DFT results

We ran r²SCAN+rVV10 on hexagonal AuBiYb in P6$_3$mc and found that its G is 18.7 GPa, its Young's modulus E is 51.0 GPa, its Poisson's ratio is 0.37, its density ρ is 12.7 g cm⁻³, its incompressibility K is 59.8 GPa and its universal anisotropic index is 2.3. We ran DFT-r2SCAN on CuAu6Zn5 in Cmmm and found that its G is 20.5 GPa, its Young's modulus E is 58.5 GPa, its Poisson's ratio is 0.43, its density ρ is 14.1 g cm⁻³, its incompressibility K is 139 GPa and its universal anisotropic index is 21. When orthorhombic Mn$_3$RuTi$_4$ in Pmmm is calculated with DFT-r2SCAN, the G is 74.5 GPa, the Young's modulus E is 182 GPa, the Poisson's ratio is 0.22, the density ρ is 6.79 g cm⁻³, the incompressibility K is 109 GPa and the universal anisotropic index is 0.17. We ran DFT-r2SCAN on triclinic Ga$_3$InO$_6$ in P$\bar{1}$ and found that its G is 70 GPa and its Young's modulus E is 184 GPa. We ran DFT-r2SCAN on monoclinic FeIr$_5$ in P2/m and found that its G is 193 GPa, its Young's modulus E is 485 GPa, its Poisson's ratio is 0.26, its density ρ is 20.2 g cm⁻³, its incompressibility K is 331 GPa and its universal anisotropic index is 0.36. When tetragonal CuNa$_3$O$_{12}$Ta$_4$ in P4$_2$/nmc is calculated with DFT-r2SCAN, the G is 105 GPa and the Young's modulus E is 261 GPa. We ran DFT-r2SCAN on tetragonal Ag$_5$LaSc$_4$ in P4/mmm and found that its G is 31 GPa and its Young's modulus E is 82 GPa. When tetragonal BiGe$_2$Sr$_5$ in I4/mcm is calculated with DFT-r2SCAN, the G is 25 GPa and the Young's modulus E is 61 GPa. We ran DFT-r2SCAN on monoclinic BaMgS$_4$Si in P2$_1$/m and found that its G is 20.6 GPa, its Young's modulus E is 51.9 GPa, its Poisson's ratio is 0.26, its density ρ is 3.17 g cm⁻³, its incompressibility K is 35.3 GPa and its universal anisotropic index is 0.81. When Y3RhPt2Ga2Sn in Amm2 is calculated with DFT-r2SCAN, the G is 41.3 GPa, the Young's modulus E is 111 GPa, the Poisson's ratio is 0.34, the density ρ is 9.37 g cm⁻³, the incompressibility K is 116 GPa and the universal anisotropic index is 0.61. When HfZrAu in I4mm is calculated with DFT-r2SCAN, the G is 55.5 GPa, the Young's modulus E is 146 GPa, the Poisson's ratio is 0.32, the density ρ is 12.5 g cm⁻³, the incompressibility K is 133 GPa and the universal anisotropic index is 0.51. We ran DFT-r2SCAN on monoclinic C$_2$NO$_3$Ti$_6$ in C2/m and found that its G is 145 GPa, its Young's modulus E is 362 GPa, its Poisson's ratio is 0.25, its density ρ is 5.23 g cm⁻³, its incompressibility K is 243 GPa and its universal anisotropic index is 0.05.